Hf3Pt3Ti2 (space group P6_3/mcm, no. 193) by r²SCAN => formation energy per atom -0.99 eV/atom
GaNi8 (space group I4/mmm, no. 139) by r²SCAN => formation energy per atom -0.10 eV/atom